Crystal & Space group & System & Theory & Result \\
\hline
rhombohedral Ni$_8$RhY$_3$ & R$\bar{3}$m & - & DFT (r2SCAN) & states at the Fermi level per eV per atom of its element (Y 4d) 0.41; states at the Fermi level per eV per atom of its element (Ni 3d) 0.69; states at the Fermi level per eV per atom of its element (Rh 4d) 0.44 \\
orthorhombic Ca$_3$Pd$_2$Sn$_7$ & Cmmm & - & DFT (r2SCAN) & plasma frequency 4.66 eV; rms Fermi velocity 7.23 ×10⁵ m/s; resistivity times mean free path 17.2 ×10⁻¹⁶ Ω m²; lowest plasma frequency 2.97 eV; highest plasma frequency 5.36 eV; resistivity times mean free path along best axis 13.4 ×10⁻¹⁶ Ω m² \\
rhombohedral manganese(II) hexafluorotitanate (MnTiF$_6$) & R$\bar{3}$ & - & hybrid DFT (HSE06) & sizes of the largest moments within atomic spheres (Mn) 4.27 μB \\
MnO$_3$V-I & - & - & r2SCAN+U & formation energy -2.3 eV per atom \\
tetragonal BaCaSb & I4/mmm & - & r2SCAN+SOC & calculated band gap 0.0 eV \\
tetragonal Ge$_2$SiVW$_4$ & I4/mcm & (101) surface plane & DFT (PBEsol) & surface energy 2.3 J/m² \\
trigonal Cl$_2$Gd$_2$Si & P$\bar{3}$m1 & - & r2SCAN+rVV10 & nearest neighbours (Gd–Cl) 2.83 Å; nearest neighbours (Gd–Si) 2.88 Å \\
triclinic C$_{20}$H$_{22}$F$_6$S$_2$Sb & P$\bar{1}$ & - & r2SCAN+rVV10 shifted to the HSE06 gap & refractive index at 589 nm (at 45° from c) 1.59; refractive index at 589 nm (at 50° from c) 1.79; refractive index at 589 nm (at 42° from a) 2.63 \\